Computed values

DFT (r2SCAN) run on Ag1 Au1 In1 Ni1 in I-4m2, #119 finished: volume of the conventional unit cell = 130.5 Å³, number of formula units Z = 2, volume per atom = 16.32 Å³
DFT (PBEsol) run on F4 Ga1 Na1 in Cmcm, #63 finished: volume of the unit cell (24 atoms) = 315.8 Å³, volume per atom = 13.16 Å³
DFT (PBEsol) run on Lu2 N1 in I41/amd, #141 finished: cell volume = 216.5 Å³, number of atoms in the cell = 12
DFT (r2SCAN) run on α-LaC2 finished: volume of the unit cell (Z = 2) = 102.8 Å³
DFT (r2SCAN) run on alpha-NaMnO2 in C2/m, #12 (remark: not the ground state) finished: unit cell volume (8 atoms) = 86.06 Å³
AM05 run on Ge1 Pb9 Sn2 in P3m1, #156 finished: unit cell volume = 464.3 Å³, number of formula units Z = 1
DFT (r2SCAN) run on Ta2Mo2GaB4 in Immm finished: unit-cell volume = 200.9 Å³, number of formula units Z = 2
PET-OMat-S (machine-learned potential) run on Ba1 Pd5 in F-43m, #216 finished: volume of the conventional unit cell = 468.2 Å³, number of atoms in the cell = 24
PET-OMAD-S (machine-learned potential) run on Sn1 Ti2 Zn1 in Pmmm, #47 finished: cell volume V = 66.79 Å³, number of formula units Z = 1
DFT (r2SCAN) run on SrTl4 in I4/m finished: unit-cell volume = 305.1 Å³, number of atoms in the cell = 10
DFT (PBEsol) run on Ti12Al3CdP2 in P-6 finished: unit cell volume = 289.5 Å³, number of formula units Z = 1
rev-vdW-DF2 run on SnGeBi4Te8 in C2/m finished: volume of the unit cell (28 atoms) = 932.9 Å³
HSEsol run on C15 ZrZn2 finished: unit cell volume = 392.6 Å³, number of formula units Z = 8, volume per atom = 16.36 Å³
MACE-MPA-0 (machine-learned potential) run on Al3 B1 N2 P2 in P-4m2, #115 finished: cell volume V = 104.8 Å³, number of atoms in the cell = 8, volume per atom = 13.10 Å³
r2SCAN+rVV10 run on Br2 Cl1 Cs1 Cu2 in Cmcm, #63 finished: unit cell volume = 643.2 Å³, number of atoms in the cell = 24
DFT (r2SCAN) run on La2 O6 Sn1 Zn1 in P21/c, #14 finished: unit cell volume (20 atoms) = 262.6 Å³
DFT-LDA run on Ag1 Au4 In1 in C2/m, #12 finished: unit-cell volume = 206.9 Å³, number of atoms in the cell = 12
DFT (PBEsol) run on Bi1 Br6 Li2 Na1 in R3, #146 finished: unit cell volume (hexagonal axes, Z = 3) = 820.2 Å³
DFT (r2SCAN) run on B10 Ca1 La2 O19 in C2, #5 finished: unit cell volume = 661.8 Å³, number of atoms in the cell = 64
PBE+D3(BJ) run on Cu1 Ga1 O2 in P4mm, #99 finished: unit cell volume (Z = 1) = 49.36 Å³, volume per atom = 12.34 Å³
r2SCAN+rVV10 run on Cl3 La3 Pd1 in I4132, #214 finished: volume of the unit cell (56 atoms) = 1672 Å³
PET-MAD-S 1.6 (machine-learned potential) run on ScAgGa in P-6m2 finished: volume of the conventional unit cell = 55.14 Å³, number of formula units Z = 1
DFT (r2SCAN) run on Au2 P1 Sr1 in I-4m2, #119 finished: conventional cell volume = 184.2 Å³, number of formula units Z = 2
DFT (PBEsol) run on Mg1 Pb2 S2 Se1 in P3m1, #156 finished: conventional cell volume = 142.8 Å³, number of atoms in the cell = 6, volume per atom = 23.81 Å³
r2SCAN+rVV10 run on PtAgCu6 in P4/mmm finished: cell volume (8 atoms) = 100.3 Å³, volume per atom = 12.54 Å³
MACE-MPA-0+D3(BJ) (machine-learned potential) run on Ge1 O6 Si2 in C222, #21 finished: cell volume (Z = 2) = 263.6 Å³, volume per atom = 14.64 Å³
DFT (r2SCAN) run on Mg2 Pd2 Y1 in I4/mmm, #139 finished: volume of the conventional unit cell = 201.1 Å³, number of formula units Z = 2, volume per atom = 20.11 Å³
OFR2 run on beta-Cr2N in P-31m, #162 finished: volume of the unit cell (9 atoms) = 85.35 Å³
SevenNet-l3i5 (machine-learned potential) run on Nb1 Sn1 Ti1 V1 in F-43m, #216 finished: unit cell volume = 278.2 Å³, number of formula units Z = 4
Stillinger-Weber (force field) run on Cd3ZnTe3S in Pmm2 finished: cell volume V = 239.7 Å³, number of formula units Z = 1, volume per atom = 29.97 Å³
r2SCAN+U run on Fe1 Na2 O4 in Fd-3m, #227 finished: unit cell volume (Z = 8) = 684.9 Å³
DFT-LDA run on C15 Laves phase BaPd2 finished: volume of the unit cell (24 atoms) = 480.6 Å³